Within MS2, monoclinic ordered Ge₀.₂₅Si₀.₇₅ (Cc) (uniaxial [100] strain of +3%) is found to have an electronic density of states near the Fermi level (within about 0.2 eV) of 0.029 states/eV per atom, a total energy per atom referenced to zero strain of 8.476 meV/atom and a uniaxial stress (+ tensile, − compressive) of 4.869 GPa. Within DFT (PBEsol), rock-salt TaC (Fm-3m) (+1.6% biaxial strain in the (001) plane) is found to have an electronic density of states near the Fermi level (within about 0.2 eV) of 0.315 states/eV per atom, a mean Fermi speed of 9.533 10⁵ m/s and an average of the two in-plane principal stresses (tension taken as positive) of 13.04 GPa.